Calculated properties

compound	symmetry	method	result
Ca2MnO3	No. 71	BEEF-vdW	cell volume V 159.3 Å³; number of formula units Z 2; volume per atom 13.27 Å³
In3GaP4	No. 38	PET-MAD-S 1.6 (machine-learned potential)	cell volume V (16 atoms) 389.0 Å³
LiSc3Sb2Te2	R-3m	r2SCAN	cell volume V (hexagonal axes) 619.4 Å³; number of formula units Z 3; volume per atom 25.81 Å³
InGaO3 II	-	B3LYP	cell volume V (10 atoms) 117.9 Å³
copper(I) gallium oxide	No. 99	rev-vdW-DF2	cell volume V (Z = 1) 50.54 Å³
BC2P	No. 25	PBEsol	cell volume V 32.90 Å³; number of formula units Z 1; volume per atom 8.225 Å³
AgPdSn	No. 216	PBEsol	cell volume V 241.1 Å³; number of atoms in the cell 12
VZrCN	No. 129	BEEF-vdW	cell volume V (Z = 2) 87.57 Å³
SnTiO4	No. 109	rigid-ion Morse (force field)	cell volume V (Z = 4) 269.4 Å³; volume per atom 11.23 Å³
B2 titanium monoaluminide	No. 221	SevenNet-l3i5 (machine-learned potential)	cell volume V 32.31 Å³; number of formula units Z 1
cobaltous sulfide	No. 136	r2SCAN	cell volume V (Z = 4) 148.0 Å³
strontium pyrotantalate	No. 36	SevenNet-l3i5 (machine-learned potential)	cell volume V (44 atoms) 635.0 Å³
SrCaZrTiO6	No. 216	PBEsol	cell volume V 509.3 Å³; number of atoms in the cell 40; volume per atom 12.73 Å³
Mg2WFe	No. 63	r2SCAN	cell volume V 275.4 Å³; number of atoms in the cell 16
BiSbTe3	No. 160	PET-OMAD-S+D3(BJ) (machine-learned potential)	cell volume V (hexagonal axes) 458.2 Å³; number of formula units Z 3
MgMn2S4	No. 141	r2SCAN	cell volume V 548.5 Å³; number of formula units Z 4; volume per atom 19.59 Å³
CsRbWO2F4	No. 40	r2SCAN	cell volume V (36 atoms) 646.9 Å³
Sr2TaZrO6	No. 148	PBEsol	cell volume V (hexagonal axes) 400.0 Å³; number of atoms in the cell 30
Li3MgScZrN4	No. 8	r2SCAN	cell volume V (Z = 2) 208.0 Å³
cadmium diphosphide	No. 98	r²SCANh	cell volume V 268.1 Å³; number of atoms in the cell 12
Rb2ZrSb2	No. 72	PBEsol	cell volume V 844.5 Å³; number of formula units Z 4
TiRh2Sn	No. 139	PBEsol	cell volume V 122.1 Å³; number of formula units Z 2
Hf2Ir3Si4	No. 64	r2SCAN	cell volume V (Z = 4) 539.3 Å³
Cd3ZnO4	No. 215	HSE06	cell volume V 120.8 Å³; number of formula units Z 1; volume per atom 15.10 Å³
spinel CuRh2S4	No. 227	BLYP	cell volume V (56 atoms) 1023 Å³
dipotassium peroxide	No. 64	PBEsol	cell volume V (16 atoms) 295.8 Å³
TcHICl6	No. 1	r²SCAN+rVV10	cell volume V (Z = 1) 248.5 Å³
LiHfRhSn	No. 216	LDA	cell volume V 252.0 Å³; number of atoms in the cell 16
MoBiAs	No. 12	LDA	cell volume V 258.8 Å³; number of formula units Z 4
Sr2NbTiO6	No. 123	LDA	cell volume V 121.4 Å³; number of formula units Z 1; volume per atom 12.14 Å³
Co3PdGe4	No. 12	PBEsol	cell volume V 216.7 Å³; number of atoms in the cell 16
Ta7WN8	No. 164	MACE-MPA-0 (machine-learned potential)	cell volume V (16 atoms) 172.2 Å³; volume per atom 10.76 Å³